Computed values

Calculations on N on O's site in Sr3CaO4 in Cmmm (site 4h at 0.26 0 0.5) with HSE06 yield a (1+/0) charge transition level above the VBM of 0.99 eV, a donor ionization energy (1+/0) of 3.83 eV, an acceptor ionization energy (0/1-) of 2.48 eV and a (0/1-) charge transition level below the CBM of 2.33 eV.
With r2SCAN, we obtain for ScPt2Zn3 in P6/mmm a L* value of 73, a CIELAB red-green coordinate a* of 10, a colour coordinate b* of 1 and a chroma C* of 10.
Calculations on Rb2Mg(CO3)2 in R-3m with r2SCAN yield an electron effective mass in the ab plane of 1.1 mₑ and an electron m* (∥ c) of 3.0 mₑ.
With r2SCAN, we obtain for Sr<sub>5</sub>O<sub>4</sub>Te in Cmcm, No. 63 a bulk modulus B<sub>0</sub> of 60 GPa.
Calculations on RhPd<sub>4</sub>Pt<sub>4</sub> in I4/mmm, No. 139 with r2SCAN yield a partial DOS of Rh 4d states at E<sub>F</sub> per eV and Rh atom of 1.96, a partial DOS of Pd 4d states at E<sub>F</sub> per eV and Pd atom of 0.89 and a partial DOS of Pt 5d states at E<sub>F</sub> per eV and Pt atom of 1.14.
Calculations on a TaV<sub>2</sub>Mn<sub>3</sub>(110) slab in P4/mmm, No. 123 (t<sub>film</sub> = 8.2 Å) with r2SCAN (remark: doubtful) yield a surface energy per unit area of 2.33 J/m².
With r2SCAN, we obtain for AgCuPtO<sub>4</sub> in C2/m, No. 12 (temperature: 300 K) a median heat-carrier speed in the most thermally conductive direction of 2.1 km s⁻¹ and a median relaxation time τ of the heat carriers in the direction of maximum thermal conductivity of 10 ps.
Calculations on Sm3Au3Sb4 in I-43d with HSE06 (remark: 4f levels left out) yield a theoretical minimum vertical gap between the valence and conduction bands of 1.09 eV, a theoretical E<sub>gap</sub> with SO coupling of 0.81 eV and a theoretical minimum direct band gap with spin-orbit coupling of 0.96 eV.
With r²SCAN+SOC, we obtain for mobile holes (h⁺) in germanium(II) fluoride in Pnma, No. 62 a maximum power factor divided by relaxation time at 300 K of 19 ×10¹⁰ W/(m K² s), a maximum power factor divided by relaxation time at 600 K of 31 ×10¹⁰ W/(m K² s) and a maximum power factor divided by relaxation time at 900 K of 37 ×10¹⁰ W/(m K² s).
With TM, we obtain for HfNbCGe in P-3m1, No. 164 ((11-20)-plane biaxial strain: +2.4%) a density of states within about 0.2 eV of the Fermi energy of 0.386 states/eV per atom.
Calculations on amorphous aluminum strontium lanthanum oxynitride (Al<sub>0.75</sub>Sr<sub>0.15</sub>La<sub>0.1</sub>O<sub>0.773</sub>N<sub>0.435</sub>) with r²SCAN+rVV10 (remark: a learned potential made the glass; this method failed its lab check; its conductivities tend to be low) yield a thermal conductivity (Allen-Feldman, 600 K) of 1.15 W/m-K.
Calculations on dithallium pentasulfide in P2<sub>1</sub>2<sub>1</sub>2<sub>1</sub>, No. 19 with r²SCAN+rVV10 and r²SCAN yield a centre of the most intense infrared absorption band of 469 cm⁻¹, an IR intensity of the most intense mode of 102 km/mol, an infrared intensity sum of 896 km/mol and a highest polar longitudinal optical phonon frequency of 491 cm⁻¹.
With r2SCAN, we obtain for BaIr<sub>2</sub> in P6/mmm, No. 191 a V<sub>zz</sub> at the Ba nucleus of -18.6 ×10²¹ V/m², an asymmetry parameter of the electric field gradient at Ba of 0.03, an abs(C<sub>Q</sub>) for Ba of 106 MHz and a Ba NQR frequency ν<sub>NQR</sub> (highest line) of 53.0 MHz.
With r²SCAN+U, we obtain for LiTl<sub>2</sub>Cr<sub>3</sub>F<sub>12</sub> in C2, No. 5 a m*<sub>DOS</sub> (electrons) of 8.5 mₑ, an effective density of states in the conduction band at 300 K of 6.2e+20 cm^-3, an energy difference from the first conduction band to the next with the same spin of 0.15 eV, a hole effective mass m<sub>h</sub>* of 43 mₑ, a density-of-states mass m<sub>d</sub>* for holes of 17 mₑ and an effective valence band density of states (300 K) of 1.7e+21 cm^-3.
Calculations on a GaCr(BO<sub>3</sub>)<sub>2</sub>(01-12) slab in R-3, No. 148 (top layer half a plane of B<sub>2</sub>O<sub>2</sub>, then 2 O) with r²SCAN+U yield a surface energy per unit area of 1.35 J/m².
With r²SCAN+SOC, we obtain for TaNb<sub>2</sub>Si<sub>3</sub>Ge<sub>3</sub> in C2, No. 5 a V/N of 15.3 Å³/atom.